CsCl-type MgPd [Pm-3m]
functional: DFT-LDA
unit cell volume (Z = 1): 30.12 Å³
volume per atom: 15.06 Å³

ZrAl3C3 [P63/mmc]
functional: r2SCAN+rVV10
unit cell volume (Z = 2): 162.8 Å³
volume per atom: 11.63 Å³

ZnMn4Fe2O7 [P-1]
functional: r2SCAN+U
unit cell volume (14 atoms): 148.3 Å³
volume per atom: 10.59 Å³

MgCd3S4 [R3m]
functional: mBEEF
unit cell volume (hexagonal axes): 599.3 Å³
number of formula units Z: 3